Calculated properties

formula  space group  functional  result
HfTaGa4  Pmmm  PET-OMat-S (machine-learned potential)  unit-cell volume 103.8 Å³; number of formula units Z 1
TiRuRhGe  F-43m  r²SCAN  volume of the unit cell (Z = 4) 225.0 Å³; volume per atom 14.06 Å³
CaMgAsI  Pmm2  r²SCAN  volume of the conventional unit cell 145.8 Å³; number of atoms in the cell 4; volume per atom 36.44 Å³
Pd8Ge2Te  C2/m  r²SCAN  cell volume V (22 atoms) 350.9 Å³; volume per atom 15.95 Å³
KGeTaS5  P1  r2SCAN+rVV10  conventional cell volume (16 atoms) 385.0 Å³; volume per atom 24.06 Å³
Mg4PdGa3  Pmm2  r²SCAN  unit cell volume 145.6 Å³; number of formula units Z 1
K4S3Cl2  Pmc21  r2SCAN+rVV10  volume of the unit cell 1017 Å³; number of atoms in the cell 36
In4AlAsP4  R3m  SOGGA  cell volume V (hexagonal axes, 30 atoms) 738.9 Å³
Tl2HgO2  C2/m  r2SCAN+rVV10  unit cell volume (Z = 2) 215.1 Å³
GaAlNP  P3m1  PET-OMAD-S (machine-learned potential)  unit cell volume (4 atoms) 61.80 Å³
WV3Se7Te  P3m1  PBE+D3(BJ)  unit cell volume (Z = 1) 239.7 Å³
Al6Si5  R-3c  revPBE0  volume of the conventional unit cell (hexagonal axes, Z = 6) 1274 Å³; volume per atom 19.30 Å³
γ-InSe  R3m  r2SCAN+D3(BJ)  unit-cell volume (hexagonal axes) 354.8 Å³; number of formula units Z 6; volume per atom 29.57 Å³
ScGa3C  Pm-3m  PET-OMat-S (machine-learned potential)  unit cell volume 84.06 Å³; number of formula units Z 1
CsKYb2P2  P4mm  r2SCAN+rVV10  volume of the conventional unit cell 191.2 Å³; number of atoms in the cell 6
Sc2MnTiO6  R3  GGA-PBEsol  cell volume V (hexagonal axes) 332.5 Å³; number of atoms in the cell 30
Fe4CoSiB2  I4/mcm  r²SCAN  unit-cell volume 310.4 Å³; number of formula units Z 4
B2 ruthenium monosilicide  -  GGA-PBE  cell volume 25.48 Å³; number of atoms in the cell 2; volume per atom 12.74 Å³
Li2Al2SeTe3  C2  HSE06  cell volume V 449.8 Å³; number of formula units Z 2
L12 WCo3  -  PET-OMat-S (machine-learned potential)  cell volume V (4 atoms) 46.30 Å³
Cu2AlGaS4  I-4  GGA-PBE  volume of the conventional unit cell 303.6 Å³; number of atoms in the cell 16; volume per atom 18.97 Å³
Y4C3  I-43d  r²SCAN  volume of the unit cell (Z = 4) 488.8 Å³
RbNaBeF4  P63  PBEsol+D3(BJ)  volume of the unit cell (Z = 2) 221.6 Å³
CaSrMgMoO6  F-43m  r2SCAN+D3(BJ)  unit cell volume 475.6 Å³; number of atoms in the cell 40